Calculated properties

BaIrZn2 [Cmcm, no. 63]
functional: r2SCAN
electronic density of states at the Fermi level N(EF): 0.66 per eV per atom

Ba3Rh(CN)3 [P6_3/m, no. 176]
functional: HSE06 + SOC
ni at 600 K: 1.5e+16 cm⁻³
ni at 900 K: 6.1e+17 cm⁻³

Pd3Pb [Pm-3m, no. 221]
functional: r2SCAN
plasma frequency: 1.82 eV
root-mean-square Fermi velocity: 3.50 ×10⁵ m/s
ρλ: 61.5 ×10⁻¹⁶ Ω m²

CsNaSeO4 [P6_3, no. 173]
functional: HSE06
computed minimum direct energy gap: 5.92 eV
computed SOC-corrected band gap: 5.86 eV

CuO2F6 [P-1], at 1 GPa
functional: rVV10
minimum optical phonon frequency ω_min at the Γ point (imaginary modes negative): 55.78 cm-1

Ia-3 Gd2O3(110) on Pm-3m SrTiO3(110)
functional: r2SCAN+rVV10 with HSE06 band edges
remark: 4f levels left out
VBM of Gd2O3 relative to SrTiO3: 0.76 eV
CBM of Gd2O3 relative to SrTiO3: 2.82 eV

Mg4Rh8AlSi3 [Pm-3m]
functional: MS-B86bl
N(E) within ~0.4 eV of EF: 0.208 states/eV per atom

Y2Pt2Bi [P4/mbm, no. 127]
functional: r2SCAN
electron occupation of the 4d subshell per yttrium atom: 2.0
band center ε_4d − EF of occupied Y states: -2.95 eV
electron occupation of the 5d subshell per platinum atom: 9.1
band center ε_5d − EF of occupied Pt states: -3.28 eV
electron occupation of the 6s subshell per bismuth atom: 1.7
band center ε_6s − EF of occupied Bi states: -11.26 eV

La2OS2 [Cmc2_1, no. 36]
functional: r2SCAN
electron effective mass along a: 0.56 m_0
electron effective mass along [001]: 0.77 m_0
electron effective mass along [010]: 0.86 m_0

La3TiAs5 [P6_3/mcm, no. 193]
functional: HSE06 + SOC
thermopower S (undoped, T = 300 K): 9 μV/K
thermopower S (undoped, T = 600 K): 18 μV/K
thermopower S (undoped, T = 900 K): 24 μV/K

HgZn5S6 [P3m1, no. 156]
functional: PET-MAD-S 1.6+D3(BJ) (machine-learned potential)
minimum optical phonon frequency ω_min at the Γ point (imaginary modes negative): 21.37 cm-1
average κL at 300 K: 3.089 W/m-K
lattice thermal conductivity κ⊥ (normal to c) at 300 K: 4.268 W/m-K
lattice thermal conductivity in the c direction at 300 K: 0.731 W/m-K
isotropic average of the lattice thermal conductivity tensor at 300 K in the absence of isotopic disorder: 3.260 W/m-K

C27H20OSe2 [P-1, no. 2]
functional: r2SCAN
remark: doubtful: it includes the strain energy of another functional's geometry
enthalpy of formation: -0.04 eV atom⁻¹

Y5IrAg4 [P4/mmm, no. 123]
functional: r2SCAN
imaginary part of the interband dielectric function at 0.5 eV: 70
imaginary part of the interband dielectric function at 0.75 eV: 38
imaginary part of the interband dielectric function at 1 eV: 18
imaginary part of the interband dielectric function at 1.25 eV: 9.1
imaginary part of the interband dielectric function at 1.5 eV: 5.9
imaginary part of the interband dielectric function at 2 eV: 6.7

Zr2Pd2GaBi [I-42d, no. 122], 300 K
functional: r2SCAN
lattice thermal conductivity: 7.3 W/m-K
isotope-pure lattice thermal conductivity (LTC): 7.4 W/m-K
κ_lat (grain size 100 nm): 3.8 W/m-K
thermal diffusivity due to phonons: 3.9 mm²/s
volumetric heat capacity at constant volume: 1.88 MJ/(m³ K)
heat-capacity-weighted phonon–phonon linewidth in per cent of frequency: 0.56

Ba6Te3SeS2 [C2/m, no. 12], Ba-site La (La_{Ba}), 4i position, fractional coordinates 0.24, 0, 0.73
functional: HSE06
(+/0) thermodynamic transition level above the valence band edge: 2.31 eV
donor ionization energy (+/0): 0.04 eV

Sc4B3C4 [Cmmm, no. 65]
functional: r2SCAN
electronic density of states at the Fermi level N(EF): 0.25 per eV per atom

Co2In3 [C2/m]
functional: r2SCAN
remark: metallic, and in good metals electrons carry most of the heat
bulk/shear modulus ratio: 1.92
compressional wave velocity: 4.17 km s⁻¹
shear wave velocity: 2.31 km s⁻¹
mean sound velocity vm: 2.57 km s⁻¹
characteristic Debye temperature Θ: 291 K
theoretical minimum κL: 0.70 W/m-K

Bi2Sn2Te5 [P-3m1]
functional: HSE06 + SOC
thermoelectric power of the undoped crystal parallel to the a axis at 300 K: 105 μV/K
thermoelectric power of the undoped crystal parallel to the a axis at 600 K: 74 μV/K
thermoelectric power of the undoped crystal parallel to the a axis at 900 K: 58 μV/K
intrinsic Scc(300 K): 256 μV/K
intrinsic Scc(600 K): 285 μV/K
intrinsic Scc(900 K): 259 μV/K

Ga2Se5 [C2/m, no. 12], holes
functional: r2SCAN + SOC
Seebeck coefficient at 600 K and a carrier concentration of 1e+18 cm⁻³: 651 μV/K
Seebeck coefficient at 600 K and a carrier concentration of 1e+19 cm⁻³: 454 μV/K
Seebeck coefficient at 600 K and a carrier concentration of 1e+20 cm⁻³: 264 μV/K
Seebeck coefficient at 600 K and a carrier concentration of 1e+21 cm⁻³: 100 μV/K

CdSnAs2 (0 1 0) surface [Pna2_1, no. 33]
functional: r2SCAN+rVV10
surface formation energy: 0.61 J m-2

WPd6Ga [P4/mmm, no. 123], -1% equibiaxial strain in (100)
functional: MACE-MPA-0 (machine-learned potential)
elastic strain energy: 2.428 meV atom⁻¹
mean in-plane stress σ∥ (positive = tensile): -2.621 GPa

CuAsF6 [Fm-3m]
functional: r2SCAN
Cu 3d partial density of states at the Fermi level per eV per Cu atom: 0.83
As 4s partial density of states at the Fermi level per eV per As atom: 0.007
As 4p partial density of states at the Fermi level per eV per As atom: 0.003
F 2p partial density of states at the Fermi level per eV per F atom: 0.010

YIn3S6 [P21/m], F on S's site, site 2e at 0.96 0.25 0.1
functional: HSE06
remark: further charges may be stable
(+/0) thermodynamic transition level above the valence band edge: 1.98 eV
donor ionization energy (+/0): 0.00 eV

NiTi3Sb2(PO4)6 [R3, no. 146]
functional: r2SCAN+U
electron effective mass along [001]: 40 m_0